Computed values

| Crystal | Symmetry | Theory | Result |
|---|---|---|---|
| K3LuF6 | C2/m | r²SCAN | electric field gradient Vzz at Lu -3.11 ×10²¹ V/m²; quadrupole asymmetry parameter for lutetium 0.72; absolute value of eQV_zz/h at the lutetium nucleus 263 MHz; highest-frequency Lu NQR line 53.2 MHz |
| Sr2Ag3Ga5 | P-4m2 | r²SCAN | electric field gradient Vzz at Sr -2.11 ×10²¹ V/m²; quadrupole asymmetry parameter for strontium 0.99; absolute value of eQV_zz/h at the strontium nucleus 15.5 MHz; highest-frequency Sr NQR line 2.37 MHz |
| BaAgScSe3 | Cmcm | r²SCAN+rVV10 | electric field gradient Vzz at Ag -2.12 ×10²¹ V/m²; quadrupole asymmetry parameter for silver 0.75; electric field gradient Vzz at Ba 1.76 ×10²¹ V/m²; quadrupole asymmetry parameter for barium 0.40; absolute value of eQV_zz/h at the barium nucleus 10.0 MHz; highest-frequency Ba NQR line 5.14 MHz |
| Y2Ir3AuSi4 | P-4m2 | r²SCAN | electric field gradient Vzz at Y 4.61 ×10²¹ V/m²; quadrupole asymmetry parameter for yttrium 0.35 |
| La2CrIr3As4 | P-4m2 | r²SCAN | electric field gradient Vzz at La -1.34 ×10²¹ V/m²; quadrupole asymmetry parameter for lanthanum 0.91; absolute value of eQV_zz/h at the lanthanum nucleus 6.66 MHz; highest-frequency La NQR line 1.30 MHz; electric field gradient Vzz at Cr -2.47 ×10²¹ V/m²; quadrupole asymmetry parameter for chromium 0.00 |
| Ba6Zn6ZrS14 | I4/mcm | r²SCAN+rVV10 | electric field gradient Vzz at Zr -1.04 ×10²¹ V/m²; quadrupole asymmetry parameter for zirconium 0.00; absolute value of eQV_zz/h at the zirconium nucleus 4.44 MHz; highest-frequency Zr NQR line 1.33 MHz |
| GeS | Fddd | r²SCAN | electric field gradient Vzz at Ge -8.39 ×10²¹ V/m²; quadrupole asymmetry parameter for germanium 0.93; absolute value of eQV_zz/h at the germanium nucleus 39.8 MHz; highest-frequency Ge NQR line 6.14 MHz; electric field gradient Vzz at S -1.10 ×10²¹ V/m²; quadrupole asymmetry parameter for sulfur 0.99 |
| Mg3CuZn8 | R3m | r²SCAN | electric field gradient Vzz at Cu -0.21 ×10²¹ V/m²; quadrupole asymmetry parameter for copper 0.00; absolute value of eQV_zz/h at the copper nucleus 1.13 MHz; highest-frequency Cu NQR line 0.563 MHz |
| Sc2Zn5In | Cmcm | r²SCAN | electric field gradient Vzz at In 2.94 ×10²¹ V/m²; quadrupole asymmetry parameter for indium 0.73; absolute value of eQV_zz/h at the indium nucleus 54.9 MHz; highest-frequency In NQR line 8.74 MHz |
| Ca3SeF3 | R-3 | r²SCAN | electric field gradient Vzz at Ca 1.62 ×10²¹ V/m²; quadrupole asymmetry parameter for calcium 0.37; absolute value of eQV_zz/h at the calcium nucleus 1.60 MHz; highest-frequency Ca NQR line 0.338 MHz; electric field gradient Vzz at Se 2.91 ×10²¹ V/m²; quadrupole asymmetry parameter for selenium 0.00 |
| Y6Ag5Bi | Immm | r²SCAN | electric field gradient Vzz at Bi -7.84 ×10²¹ V/m²; quadrupole asymmetry parameter for bismuth 0.25; absolute value of eQV_zz/h at the bismuth nucleus 80.0 MHz; highest-frequency Bi NQR line 13.3 MHz |
| La2Co2Ga2N | C2/m | r²SCAN | electric field gradient Vzz at La 3.46 ×10²¹ V/m²; quadrupole asymmetry parameter for lanthanum 0.71; absolute value of eQV_zz/h at the lanthanum nucleus 17.2 MHz; highest-frequency La NQR line 3.50 MHz; electric field gradient Vzz at Co -2.38 ×10²¹ V/m²; quadrupole asymmetry parameter for cobalt 0.52 |
| La2YZnO | P4/mmm | r²SCAN | electric field gradient Vzz at La -8.72 ×10²¹ V/m²; quadrupole asymmetry parameter for lanthanum 0.41; absolute value of eQV_zz/h at the lanthanum nucleus 43.5 MHz; highest-frequency La NQR line 9.15 MHz; electric field gradient Vzz at Y -12.0 ×10²¹ V/m²; quadrupole asymmetry parameter for yttrium 0.00 |
| Fe2GaCl8 | Cm | r²SCAN+U+rVV10 | electric field gradient Vzz at Ga 4.14 ×10²¹ V/m²; quadrupole asymmetry parameter for gallium 0.15; absolute value of eQV_zz/h at the gallium nucleus 17.1 MHz; highest-frequency Ga NQR line 8.60 MHz |
| Tl6TeO12 | R-3 | r²SCAN | electric field gradient Vzz at Tl -32.2 ×10²¹ V/m²; quadrupole asymmetry parameter for thallium 0.22; electric field gradient Vzz at Te 1.33 ×10²¹ V/m²; quadrupole asymmetry parameter for tellurium 0.00 |
| SrCa3Mg8 | R3m | r²SCAN | electric field gradient Vzz at Sr -0.35 ×10²¹ V/m²; quadrupole asymmetry parameter for strontium 0.00; absolute value of eQV_zz/h at the strontium nucleus 2.61 MHz; highest-frequency Sr NQR line 0.435 MHz |
| Ce2Pt2In | P4/mbm | r²SCAN | electric field gradient Vzz at In 7.30 ×10²¹ V/m²; quadrupole asymmetry parameter for indium 0.00; absolute value of eQV_zz/h at the indium nucleus 136 MHz; highest-frequency In NQR line 22.7 MHz |
| ScTeS | Cmcm | r²SCAN+rVV10 | electric field gradient Vzz at S 1.43 ×10²¹ V/m²; quadrupole asymmetry parameter for sulfur 0.49; absolute value of eQV_zz/h at the sulfur nucleus 2.39 MHz; highest-frequency S NQR line 1.24 MHz |
| Ba6Ir2Ag | P-31m | r²SCAN | electric field gradient Vzz at Ba 5.50 ×10²¹ V/m²; quadrupole asymmetry parameter for barium 0.78; absolute value of eQV_zz/h at the barium nucleus 31.4 MHz; highest-frequency Ba NQR line 17.2 MHz; electric field gradient Vzz at Ag -1.77 ×10²¹ V/m²; quadrupole asymmetry parameter for silver 0.00 |
| TaNiPd2 | I4/mmm | r²SCAN | electric field gradient Vzz at Ta -7.05 ×10²¹ V/m²; quadrupole asymmetry parameter for tantalum 0.00; absolute value of eQV_zz/h at the tantalum nucleus 541 MHz; highest-frequency Ta NQR line 116 MHz; electric field gradient Vzz at Ni -7.20 ×10²¹ V/m²; quadrupole asymmetry parameter for nickel 0.00 |
| Ba3Cu17AgP6 | C2/m | r²SCAN | electric field gradient Vzz at Ag 4.73 ×10²¹ V/m²; quadrupole asymmetry parameter for silver 0.15 |
| BaPd2Pt | R-3m | r²SCAN | electric field gradient Vzz at Pd -8.76 ×10²¹ V/m²; absolute value of eQV_zz/h at the palladium nucleus 140 MHz; highest-frequency Pd NQR line 41.9 MHz |
| V3SiB4 | Pmmm | r²SCAN | electric field gradient Vzz at Si 0.64 ×10²¹ V/m²; quadrupole asymmetry parameter for silicon 0.61 |
| CuSb2F12 | P-1 | r²SCAN+U+rVV10 | electric field gradient Vzz at Cu 30.1 ×10²¹ V/m²; quadrupole asymmetry parameter for copper 0.29; absolute value of eQV_zz/h at the copper nucleus 160 MHz; highest-frequency Cu NQR line 81.0 MHz; electric field gradient Vzz at Sb 5.57 ×10²¹ V/m²; quadrupole asymmetry parameter for antimony 0.25 |